Computed values

- 4H-SiC grown at T = 1600 °C with anion share 1 and doped with Al to 10^18.7 cm^-3: VASP (PBEsol) log10 of the p-type carrier density in 1/cm³ 17.99, log10 of the compensating charge concentration in cm⁻³ 12.61, dopant supersaturation -0.926 eV
- CuGaSe₂ grown at 950 °C (anion share 0.8, Cu share 1) with Mg at a doping level of 10^18 cm⁻³: VASP (PBEsol with hybrid band edges) log10 of the p-type carrier density in 1/cm³ 18.67, log10 of the compensating charge concentration in cm⁻³ 19.55
- GaSe grown at 710 °C and anion share 1 with P and O doping concentrations of 10^18.65 and 10^16 cm⁻³: our DFT code (r2SCAN) log10 of the p-type carrier density in 1/cm³ 17.44, acceptor level EA 0.193 eV, log10 of the compensating charge concentration in cm⁻³ 13.77, dopant supersaturation 0.377 eV
- as-grown Ge:Ga (Ga concentration 10^20.12 cm⁻³, growth at 800 °C): our DFT code (r2SCAN) log10 of the p-type carrier density in 1/cm³ 20.12, dopant supersaturation -0.584 eV